When Cd6SSe2Te3 in Cm, No. 8 is calculated with PBE, the cell volume (Z = 2) is 776.0 Å³.

When Na2Sb2SeS3 in R-3m, No. 166 is calculated with PET-OMAD-S (machine-learned potential), the cell volume (hexagonal axes) is 1112 Å³ and the number of formula units Z is 6.